First-principles data

Y$_2$ScSnC in P4/mmm was studied in r2SCAN, where its unscreened free-electron (Drude) plasma energy equals 3.00 eV, its lowest-energy plasmon equals 14.20 eV, its interband transition threshold equals 0.57 eV, its solar absorptance α$_s$ (opaque) equals 55 %, its light transmittance τ$_v$ of a 10 nm layer equals 29 % and its bandwidth of hyperbolic dispersion equals 0.00 eV.
Mg$_2$ZnGa$_5$ in Pbam was studied in r2SCAN, where its unscreened free-electron (Drude) plasma energy equals 8.75 eV, its lowest of the three principal unscreened plasma energies equals 8.26 eV, its lowest-energy plasmon equals 13.60 eV, its negative of the ratio of the real to the imaginary part of the permittivity at 633 nm equals 2.4, its solar absorptance α$_s$ (opaque) equals 12 % and its light transmittance τ$_v$ of a 10 nm layer equals 12 %.
Within r2SCAN, YScIr in Pnma is found to have an unscreened free-electron (Drude) plasma energy of 2.14 eV, a lowest of the three principal unscreened plasma energies of 1.91 eV, a lowest-energy plasmon of 12.84 eV, a solar absorptance α$_s$ (opaque) of 49 %, a light transmittance τ$_v$ of a 10 nm layer of 30 % and a bandwidth of hyperbolic dispersion of 0.00 eV.
Within r2SCAN, Ba$_5$Zn$_4$Ga in P4/mmm is found to have an unscreened free-electron (Drude) plasma energy of 4.12 eV, a lowest of the three principal unscreened plasma energies of 3.50 eV, a lowest-energy plasmon of 3.57 eV, a width of the transparent region above the plasmon frequency of 0.00 eV, a negative of the ratio of the real to the imaginary part of the permittivity at 633 nm of 0.39 and a solar absorptance α$_s$ (opaque) of 35 %.
Y$_2$CuSi in Amm2 was studied in r2SCAN, where its unscreened free-electron (Drude) plasma energy equals 2.53 eV, its lowest of the three principal unscreened plasma energies equals 1.93 eV, its lowest-energy plasmon equals 14.02 eV, its solar absorptance α$_s$ (opaque) equals 50 %, its light transmittance τ$_v$ of a 10 nm layer equals 33 % and its bandwidth of hyperbolic dispersion equals 0.00 eV.
PaFe3B in Pm-3m was studied in r2SCAN, where its unscreened free-electron (Drude) plasma energy equals 3.55 eV, its lowest-energy plasmon equals 15.45 eV, its solar absorptance α$_s$ (opaque) equals 47 %, its light transmittance τ$_v$ of a 10 nm layer equals 17 % and its average interband contribution to Im(ε) in the 800–2500 nm range equals 21.
HfWMn2 in Fm-3m was studied in r2SCAN, where its unscreened free-electron (Drude) plasma energy equals 3.29 eV, its lowest-energy plasmon equals 14.65 eV, its solar absorptance α$_s$ (opaque) equals 40 %, its light transmittance τ$_v$ of a 10 nm layer equals 9 % and its average interband contribution to Im(ε) in the 800–2500 nm range equals 31.
SrTiIr in P4/nmm was studied in r2SCAN, where its unscreened free-electron (Drude) plasma energy equals 2.68 eV, its lowest of the three principal unscreened plasma energies equals 1.30 eV, its lowest-energy plasmon equals 11.74 eV, its solar absorptance α$_s$ (opaque) equals 53 %, its light transmittance τ$_v$ of a 10 nm layer equals 36 % and its bandwidth of hyperbolic dispersion equals 0.00 eV.
Within r2SCAN, Ba$_2$Au$_2$Al$_6$Ge$_3$ in I4mm is found to have an unscreened free-electron (Drude) plasma energy of 3.04 eV, a lowest of the three principal unscreened plasma energies of 0.91 eV, a lowest-energy plasmon of 12.58 eV, a solar absorptance α$_s$ (opaque) of 49 %, a light transmittance τ$_v$ of a 10 nm layer of 21 % and a bandwidth of hyperbolic dispersion of 0.00 eV.
Ca$_2$Rh$_6$B in Fm-3m was studied in r2SCAN, where its unscreened free-electron (Drude) plasma energy equals 5.08 eV, its lowest-energy plasmon equals 10.78 eV, its negative of the ratio of the real to the imaginary part of the permittivity at 633 nm equals 0.93, its solar absorptance α$_s$ (opaque) equals 29 %, its light transmittance τ$_v$ of a 10 nm layer equals 26 % and its average interband contribution to Im(ε) in the 800–2500 nm range equals 55.
ZrAgSn$_2$ in P4/nmm was studied in r2SCAN, where its unscreened free-electron (Drude) plasma energy equals 4.06 eV, its lowest of the three principal unscreened plasma energies equals 3.37 eV, its lowest-energy plasmon equals 14.37 eV, its negative of the ratio of the real to the imaginary part of the permittivity at 633 nm equals 0.01, its solar absorptance α$_s$ (opaque) equals 42 % and its light transmittance τ$_v$ of a 10 nm layer equals 20 %.
LaZr$_2$Ga$_2$ in I4/mmm was studied in r2SCAN, where its unscreened free-electron (Drude) plasma energy equals 3.96 eV, its lowest of the three principal unscreened plasma energies equals 3.73 eV, its lowest-energy plasmon equals 13.55 eV, its solar absorptance α$_s$ (opaque) equals 47 %, its light transmittance τ$_v$ of a 10 nm layer equals 28 % and its bandwidth of hyperbolic dispersion equals 0.00 eV.